Calculated properties

Within r2SCAN with spin–orbit coupling, mobile holes (h⁺) in BaS₂ (space group C2/c, No. 15) is found to have a largest ratio of power factor to scattering time at 300 K of 17 ×10¹⁰ W/(m K² s), a largest ratio of power factor to scattering time at 600 K of 33 ×10¹⁰ W/(m K² s) and a largest ratio of power factor to scattering time at 900 K of 40 ×10¹⁰ W/(m K² s).
Ba₃CaTe₄ (space group Cmmm, No. 65) was studied in DFT (r2SCAN), where its calculated largest eigenvalue gap in the neighborhood of the Fermi level equals 1.924 eV and its calculated energy gap between occupied and unoccupied states equals 1.924 eV.
Sr₂Si₅N₈(001) (space group Pmn2₁, No. 31) (top layer Si, then Sr, from the bulk band edges) was studied in DFT (r2SCAN), where its CBM depth below vacuum equals 0.1 eV.
Within hybrid DFT (HSE06), BiNbNiSe3 (space group P21/m) is found to have a calculated E_gap of 0.0 eV.